Calculated properties

When chalcopyrite copper gallium telluride (I-42d, no. 122) is calculated with HSE, the total magnetic moment is 0.00 μB/formula unit.
We ran r²SCAN on Mn4Te3Se (P-6m2) and found that its total magnetic moment is 0.00 μB/formula unit.
We ran r²SCAN on VTiN₂ (R-3m, no. 166) and found that its total magnetic moment is 0.00 μB/formula unit.
We ran r²SCAN on CoFe₄B₂P (I4/mcm, no. 140) and found that its total magnetic moment is 9.38 μB/formula unit.